CaPtSn (space group P6̄2m) / r²SCAN / unit cell volume (9 atoms) 198.6 Å³ / volume per atom 22.07 Å³
AsKLi₂O₄ (space group I4̄2m) / r²SCAN / conventional cell volume 197.9 Å³ / number of formula units Z 2
CeLaS₂Ta₂ (space group P4mm) / GGA-PBE / unit-cell volume 144.4 Å³ / number of atoms in the cell 6 / volume per atom 24.07 Å³
AuHf₂ (space group I4/mmm) / GGA-PBEsol / conventional cell volume 118.4 Å³ / number of atoms in the cell 6
LuRb₂S₄Sc (space group P3̄m1) / GGA-PBEsol / unit cell volume (8 atoms) 194.7 Å³ / volume per atom 24.33 Å³
BeCd4S5 (space group I-4) / PET-OMAD-S+D3(BJ) (machine-learned potential) / volume of the unit cell (20 atoms) 429.0 Å³ / volume per atom 21.45 Å³
Al₂Au₂Cd₂Sr (space group R3̄m) / rev-vdW-DF2 / cell volume V (hexagonal axes) 475.0 Å³ / number of formula units Z 3 / volume per atom 22.62 Å³
Si₇Zr₂ (space group C2/m) / r²SCAN / conventional cell volume (36 atoms) 686.2 Å³
SrCa (space group P4/mmm) / GGA-PBE / conventional cell volume 97.46 Å³ / number of formula units Z 1
Cd₆S₄SeTe (space group Cm) / r²SCAN / volume of the conventional unit cell 658.2 Å³ / number of atoms in the cell 24
Al₄Ni₂Rh (space group R3̄m) / PET-OMat-S (machine-learned potential) / cell volume (hexagonal axes) 289.2 Å³ / number of atoms in the cell 21
PtSe₄Te (space group P1̄) / PET-OMat-S+D3(BJ) (machine-learned potential) / unit cell volume (6 atoms) 141.2 Å³ / volume per atom 23.54 Å³
Cd₂Pb₂S₃Se (space group P3m1) / GGA-PBEsol / conventional cell volume 237.1 Å³ / number of atoms in the cell 8
Cr6AlSi (space group P4/mmm) / optB88-vdW (remark: doubtful) / unit cell volume 97.58 Å³ / number of formula units Z 1 / volume per atom 12.20 Å³
Ba₂NiO₆W (space group P3̄m1) / r2SCAN+U / conventional cell volume 145.7 Å³ / number of atoms in the cell 10 / volume per atom 14.57 Å³
CRuTi₂ (space group P6₃/mmc) / OFR2 / volume of the conventional unit cell (8 atoms) 99.84 Å³